[r²SCAN] Ca5Al2Sn5 (C2/m, no. 12): E above hull = 73 meV atom⁻¹, E_coh per atom = 3.38 eV atom⁻¹, N(EF) = 0.18 per eV per atom, Sommerfeld parameter γ from the bare DOS at EF = 5.0 mJ/(mol K²), mass per unit volume = 4.30 g/cc, ΔEf with SOC = -0.555 eV atom⁻¹
[PET-MAD, harmonic, on a structure that the potential relaxed and DFT didn't] BaAuInO4 (Pnna): upper edge divided by lower edge of the lowest-frequency gap in the phonon spectrum computed with a machine-learning force field (1 without a gap) = 1.03, MLIP zero-point energy E_ZPE = 55.0 meV atom⁻¹, harmonic lattice entropy at 298 K from ML force field phonons = 176.4 J/(mol K)